Simulation summary

1. SrAgGa<sub>4</sub> in Cmcm: r2SCAN meta-GGA volume of the conventional unit cell (24 atoms) 493.9 Å³
2. BaCaTi<sub>2</sub>O<sub>6</sub> in Pm: PW91 volume of the conventional unit cell (10 atoms) 126.3 Å³, volume per atom 12.63 Å³
3. La2O2Te in I4/mmm: revPBE+D3 volume of the conventional unit cell (10 atoms) 217.1 Å³
4. Ca<sub>4</sub>HfN<sub>4</sub> in P-1: HSE06 hybrid DFT volume of the conventional unit cell (Z = 2) 302.4 Å³, volume per atom 16.80 Å³
5. Cs<sub>2</sub>NiO<sub>3</sub> in P-1: r2SCAN+U volume of the conventional unit cell 262.4 Å³, number of atoms in the cell 12
6. Ba<sub>2</sub>NiUO<sub>6</sub> in Fm-3m: r2SCAN+U volume of the conventional unit cell (40 atoms) 582.4 Å³, volume per atom 14.56 Å³
7. GaAlO<sub>3</sub> in Cm: SevenNet-0+D3(BJ) (machine-learned potential) volume of the conventional unit cell (20 atoms) 201.4 Å³
8. MgCd<sub>3</sub>Pb<sub>2</sub>O<sub>8</sub> in R-3m: PET-OMat-S+D3(BJ) (machine-learned potential) volume of the conventional unit cell (hexagonal axes, 42 atoms) 599.6 Å³